First-principles data

| Formula | Functional | Volume of the unit cell (68 atoms) [Å³] |
|---|---|---|
| n = 3 Ruddlesden-Popper Ca<sub>4</sub>Ti<sub>3</sub>O<sub>10</sub> | HSE06 hybrid DFT | 790.2 |